We ran r2SCAN+rVV10 on monoclinic CeLi2K2Se4 in C2/m and found that its mean Bader effective charge Q_B of K is 0.81 e, its mean Bader effective charge Q_B of Li is 0.87 e, its mean Bader effective charge Q_B of Ce is 1.84 e and its mean Bader effective charge Q_B of Se is -1.30 e.
When alpha-boron oxide in P3_121 is calculated with r2SCAN, the mean Bader effective charge Q_B of B is 2.45 e and the mean Bader effective charge Q_B of O is -1.63 e.
When In2Ga3 in Fdd2 is calculated with r2SCAN, the mean Bader effective charge Q_B of In is 0.23 e and the mean Bader effective charge Q_B of Ga is -0.15 e.
We ran r2SCAN+U on 9R-barium manganite and found that its mean Bader effective charge Q_B of Ba is 1.62 e, its mean Bader effective charge Q_B of Mn is 1.95 e and its mean Bader effective charge Q_B of O is -1.19 e.
When monoclinic TaBaFrS4 in P2_1/m is calculated with r2SCAN+rVV10, the mean Bader effective charge Q_B of Fr is 0.85 e, the mean Bader effective charge Q_B of Ba is 1.51 e, the mean Bader effective charge Q_B of Ta is 2.03 e and the mean Bader effective charge Q_B of S is -1.10 e.
When tetragonal Bi3Y4Te in I4/mmm is calculated with r2SCAN+rVV10, the mean Bader effective charge Q_B of Y is 1.70 e, the mean Bader effective charge Q_B of Bi is -1.76 e and the mean Bader effective charge Q_B of Te is -1.51 e.
When tetragonal Sc2BaAs2O in P4/mmm is calculated with r2SCAN, the mean Bader effective charge Q_B of Ba is 1.41 e, the mean Bader effective charge Q_B of Sc is 1.72 e, the mean Bader effective charge Q_B of As is -1.71 e and the mean Bader effective charge Q_B of O is -1.44 e.
When monoclinic AgRh2Ca8 in Cm is calculated with r2SCAN, the mean Bader effective charge Q_B of Ca is 1.12 e, the mean Bader effective charge Q_B of Rh is -3.36 e and the mean Bader effective charge Q_B of Ag is -2.24 e.
We ran r2SCAN+rVV10 on triclinic C16H16Ag2F6N2O6S4 in P-1 and found that its mean Bader effective charge Q_B of F is -0.68 e.
When tetragonal Fe2LiF6 in P4_2/mnm is calculated with r2SCAN+U, the mean Bader effective charge Q_B of Li is 0.92 e, the mean Bader effective charge Q_B of Fe is 1.91 e and the mean Bader effective charge Q_B of F is -0.79 e.
We ran r2SCAN+rVV10 on LiLaTe in P-6m2 and found that its mean Bader effective charge Q_B of Li is 0.83 e, its mean Bader effective charge Q_B of La is 0.92 e and its mean Bader effective charge Q_B of Te is -1.73 e.
When hexagonal Ti6Ge2Sb in P-62m is calculated with r2SCAN, the mean Bader effective charge Q_B of Ti is 0.99 e, the mean Bader effective charge Q_B of Ge is -1.93 e and the mean Bader effective charge Q_B of Sb is -2.05 e.
When Zr8In2C3N3 in P-3m1 is calculated with r2SCAN, the mean Bader effective charge Q_B of Zr is 1.76 e, the mean Bader effective charge Q_B of In is -0.96 e, the mean Bader effective charge Q_B of C is -2.09 e and the mean Bader effective charge Q_B of N is -1.98 e.
We ran r2SCAN+rVV10 on triclinic C6H6N2O3 in P-1 and found that its mean Bader effective charge Q_B of C is 0.87 e, its mean Bader effective charge Q_B of H is 0.18 e, its mean Bader effective charge Q_B of O is -1.22 e and its mean Bader effective charge Q_B of N is -1.32 e.
When cubic SnMg3Rb4Cl12 in Im-3m is calculated with r2SCAN+rVV10, the mean Bader effective charge Q_B of Rb is 0.89 e, the mean Bader effective charge Q_B of Mg is 1.74 e, the mean Bader effective charge Q_B of Sn is 1.39 e and the mean Bader effective charge Q_B of Cl is -0.85 e.
When orthorhombic C6H6AgClO4 in Cmcm is calculated with r2SCAN+rVV10, the mean Bader effective charge Q_B of Ag is 0.71 e, the mean Bader effective charge Q_B of H is 0.10 e, the mean Bader effective charge Q_B of C is -0.06 e, the mean Bader effective charge Q_B of O is -1.04 e and the mean Bader effective charge Q_B of Cl is 3.27 e.